r2SCAN run on SrIrF6 (strontium iridium fluoride) in C2/m, No. 12 finished: electron occupation of the 5d subshell per iridium atom = 6.4, occupied Ir 5d band centre relative to the VBM = -3.26 eV, electron occupation of the 2p subshell per fluorine atom = 5.6, occupied F 2p band centre relative to the VBM = -4.57 eV